Calculated properties

| Compound | Symmetry | Case | Theory | Remark | Result |
|---|---|---|---|---|---|
| rhombohedral As3 Ge1 La8 Se4 | #166 | - | r²SCAN | - | λ_ep 0.23; percentage of the electron-phonon coupling constant λ from the three lowest branches 3 %; SC transition temperature (Tc) 0.00 K; superconducting critical temperature T_c (anisotropic calculation) 0.00 K; renormalized Sommerfeld coefficient γ_0(1 + λ_ep) 16 mJ/(K² mol of formula units); total DOS at the Fermi level (both spins) 0.34 per eV per atom |
| non-crystalline Ge20As41Te39 (at.%) | - | - | r²SCAN with HSE06's shift | a learned potential made the glass | n(1550 nm) 4.175 |
| monoclinic B5 H2 K1 O9 | #14 | - | r²SCAN | - | electron mass 2° off the a-axis 0.56 m_0; electron effective mass along b 0.57 m_0; electron effective mass m_e* at 2° from the (001) normal 0.66 m_0 |
| P-3m1 MgCl2(0001) on P63/mmc YSF(0001) | - | - | r²SCAN+rVV10 with HSE06 band edges | - | band offset VBM(MgCl2) − VBM(YSF) -2.24 eV; band offset CBM(MgCl2) − CBM(YSF) 1.23 eV |
| CaLaAuSn | F-43m | 197Au Mössbauer spectrum | r²SCAN | - | Au Mössbauer ΔE_Q 0.00 mm/s |
| NixSn1−xO (x = 0.875) | #225 | disordered solid solution | r²SCAN+U | - | average magnitude of the local Ni spin moment (atomic spheres) 1.64 Bohr magnetons |
| triclinic Hf1 In1 P1 Se6 | #2 | - | r²SCAN+rVV10 | - | ρ 5.59 g cm⁻³; E_hull (compound itself excluded from the hull) 68 meV atom⁻¹; cohesive energy per atom 3.93 eV per atom |
| Sr2GaBi5 | I4mm | - | r²SCAN+rVV10 | - | DOS at the Fermi level (SOC included) 0.58 per eV per atom |
| monoclinic Mg2 Mn1 Pd8 | #12 | - | r²SCAN | - | volume dependence of the magnetic moment, ∂ln m/∂ln V 0.16; K 143 GPa |
| tetragonal Ni2 Si2 Sr1 | #139 | - | HSE12s | - | softest optical mode frequency at q = 0 (negative if unstable) 83.08 cm-1 |
| tetragonal Br1 Cl5 Rb2 Ru1 | #107 | - | HSE06 | - | calculated E_g 1.68 eV |
| trigonal Pb1 Se6 Sr5 | #162 | - | PBEsol | - | bulk modulus K 45 GPa |